Y3Ag4InS8 in R-3m by r2SCAN+rVV10 shifted to the HSE06 gap -> computed excess of the optical onset over the energy gap 0.75 eV, photon energy hν at the 10 per micron onset of direct absorption 2.98 eV, absorption coefficient at 589 nm from direct transitions 3.7 per μm, theoretical maximum power conversion efficiency of a 0.5 μm thick solar cell from direct absorption 12.1 %
FrLi2Bi in Pmmn by r2SCAN shifted to the HSE06 gap + SOC -> computed excess of the optical onset over the energy gap 0.27 eV, photon energy hν at the 10 per micron onset of direct absorption 1.90 eV, absorption coefficient at 589 nm from direct transitions 15 per μm, theoretical maximum power conversion efficiency of a 0.5 μm thick solar cell from direct absorption 3.9 %